First-principles data

Compound, Symmetry, Method, Result
CuAuAgIn, "P4_2/mmc, no. 131", r²SCAN, volume of the conventional unit cell 135.3 Å³; number of formula units Z 2
Sc5Si4, "C2/m, no. 12", PET-MAD-S 1.6 (machine-learned potential), conventional cell volume 338.6 Å³; number of formula units Z 2
Au2Sn, Cmcm, r²SCAN, unit cell volume (Z = 4) 252.5 Å³
CsKLi2S2, "P4mm, no. 99", r²SCAN, unit cell volume (6 atoms) 146.8 Å³
ordered GaP0.5As0.5, "Cm, no. 8", GGA-PBEsol, unit cell volume 341.2 Å³; number of atoms in the cell 16
CdHf3N4, "Pm-3m, no. 221", PET-MAD-S 1.6 (machine-learned potential), unit cell volume (Z = 1) 95.14 Å³
HfZr2TiN4, "F222, no. 22", GGA-PBEsol, unit cell volume (32 atoms) 356.5 Å³
Bi4Se5S, Pm, r2SCAN+D4, volume of the conventional unit cell 288.6 Å³; number of formula units Z 1; volume per atom 28.86 Å³
Ag5V12O32, "Cm, no. 8", r2SCAN+U, unit cell volume (Z = 2) 1236 Å³
CuTeCl, P1, r²SCAN, unit cell volume (9 atoms) 275.1 Å³
rock-salt strontium sulfide, "Fm-3m, no. 225", DFT-LDA, unit cell volume (8 atoms) 206.4 Å³
La2GaSb, "Cmcm, no. 63", r2SCAN+rVV10, cell volume (16 atoms) 513.6 Å³; volume per atom 32.10 Å³